According to r2SCAN meta-GGA, K₅Pr₄Si₄O₁₆F (space group I-4, no. 82) has a specific heat capacity at constant volume cV (T = 298 K) of 0.491 J/(g K).

According to r2SCAN meta-GGA, Zn₂Ge₂As₃P (space group C2, no. 5) has a specific heat capacity at constant volume cV (T = 298 K) of 0.345 J/(g K).

At the r2SCAN meta-GGA level, zinc scandium gallium oxide (Zn₃ScGaO₆) (space group R3m, no. 160) shows a specific heat capacity at constant volume cV (T = 298 K) of 0.524 J/(g K).

According to r2SCAN+rVV10, LiAlP₂S₆ (space group C2/c, no. 15) has a specific heat capacity at constant volume cV (T = 298 K) of 0.720 J/(g K).

According to r2SCAN+rVV10, Pt₂GeO₆ (space group C2/m, no. 12) has a specific heat capacity at constant volume cV (T = 298 K) of 0.278 J/(g K).

According to r2SCAN+U, Ca4MnF10 (space group R-3m) has a specific heat capacity at constant volume cV (T = 298 K) of 0.806 J/(g K).

According to r2SCAN+rVV10, ordered W₀.₅Mo₀.₅S₂ (space group P-6m2, no. 187) has a specific heat capacity at constant volume cV (T = 298 K) of 0.307 J/(g K).

At the r2SCAN meta-GGA level, copper tin fluoride (CuSnF₆) (space group P-1, no. 2) shows a specific heat capacity at constant volume cV (T = 298 K) of 0.563 J/(g K).